Computed values

formula, symmetry, functional, remark, total magnetic moment [μB/formula unit]
K₆SrBr₈, Fm3̄m, r²SCAN, -, 0.00
Ba₄Ag₃, I4̄3d, PBE, -, 0.00
Ho₂(BF₄)₃F₃, Pc, HSE06, 4f moments left out, 0.00
TiAl₂, Immm, r²SCAN, -, 0.00
Sr₂NiSi₂O₇, P4̄2₁m, PBE+U, another spin order may be lower, 2.00
TiVO4, Imm2, revTPSS, -, 1.00
SnV₂O₅, Cmcm, r²SCAN+U+rVV10, -, 0.00
W₉C₄, R32, r²SCAN, -, 0.00
Eu₂Y₄Ag₅Ga₁₇, C2/m, PBE+U, -, 0.00
alpha-ZrSi, Pnma, r²SCAN, -, 0.00
AgGaNb₂S₅, C2, r²SCAN+rVV10, -, 0.00
FeOF, P2₁/c, r²SCAN+U, -, 0.00
ScTiGa, P4/nmm, LDA, -, 0.05
Ba₃Nb₄O₁₃, C2/c, r²SCAN, -, 0.00
Ti2VFeAs2, Immm, r²SCAN, -, 0.00
spinel CdAl₂Se₄, -, r²SCAN, -, 0.00
LiCrO₂, Fd3̄m, PBE+U, -, 0.00
Co₃Ni₃Cd₂N₂, P4mm, BLYP, another spin order may be lower, 3.41
C₆H₁₀S, C2/c, r²SCAN+D4, -, 0.00
GdIn₃, Pm3̄m, revPBE, in its own antiferromagnetic order, 0.00
CsLaRh4As4, P4mm, r²SCAN+rVV10, the magnetic order is undecided, 0.62
skutterudite CeRu₄P₁₂, -, r²SCAN+rVV10, in its own antiferromagnetic order, 0.00
RuPt₄, R3̄m, r²SCAN, -, 0.00
Ca₂MnAl₂GeSi₂, P3m1, r²SCAN, -, 0.00